Computed values

GeC (germanium carbide) (space group Pmma)
functional: GFN1-xTB (tight binding)
cell volume V (8 atoms): 103.7 Å³

calcium acetylide-III (space group C2/m)
functional: r2SCAN meta-GGA
unit cell volume: 194.4 Å³
number of atoms in the cell: 12

Au1 La3 N3 (space group P4/mmm)
functional: DFT (PBEsol)
unit-cell volume: 125.4 Å³
number of formula units Z: 1

HfO₂ (hafnium dioxide) (space group P4₂/nmc)
functional: DFT (PBEsol)
conventional cell volume: 65.38 Å³
number of formula units Z: 2

Ag2 In1 S4 Tl1 (space group I4̄)
functional: r2SCAN meta-GGA
unit cell volume (Z = 2): 402.1 Å³
volume per atom: 25.13 Å³

Ga3TiSn2N2 (space group P3m1)
functional: r2SCAN+SOC
cell volume (Z = 1): 162.8 Å³
volume per atom: 20.34 Å³

Ag6 Mo10 O33 (space group P1̄)
functional: BLYP
remark: it relaxed far from the starting structure
volume of the unit cell: 800.7 Å³
number of formula units Z: 1

Br2 Ge2 Te1 (space group R3̄m)
functional: r2SCAN+rVV10
volume of the conventional unit cell (hexagonal axes, Z = 3): 422.2 Å³

S7 Se1 Sn2 Zr2 (space group P3m1)
functional: r2SCAN+rVV10
conventional cell volume: 280.8 Å³
number of formula units Z: 1

HfZr3S8 (space group C222)
functional: PET-OMAD-S (machine-learned potential)
unit cell volume: 543.8 Å³
number of formula units Z: 2
volume per atom: 22.66 Å³

Ni1 Ta7 (space group I4/mmm)
functional: r2SCAN meta-GGA
unit-cell volume (Z = 2): 274.7 Å³

PbH2 (space group P42/mnm)
functional: r2SCAN meta-GGA
cell volume V (Z = 2): 97.13 Å³
volume per atom: 16.19 Å³